DFT results

We ran r²SCAN on Sc5Mg2Co2Pd [P4/mbm, no. 127] and found that its TMF is 302 K and its Curie-Weiss temperature θCW is 266 K.
When BaLaNiS3 [Cmcm, no. 63] is calculated with r2SCAN+rVV10, the formation energy per atom is -1.92 eV per atom.